Computed values

## sodium magnesium arsenide (NaMgAs) (P4/nmm)
r2SCAN results
heat of formation: -0.79 eV/atom

## alpha-uranyl oxide (P-3m1)
r²SCAN+rVV10 results
heat of formation: -3.20 eV/atom
measured: UO3 (γ): formation enthalpy = -1223.8 kJ/mol (298.15 K)

## potassium magnesium manganese chloride (KMgMnCl₆) (C2/c)
r²SCAN+U+rVV10 results
heat of formation: -1.77 eV/atom

## monoclinic CuO (C2/c)
rVV10 results
heat of formation: -0.74 eV/atom
measured: formation enthalpy = -155 kJ/mol (monoclinic, 298 K)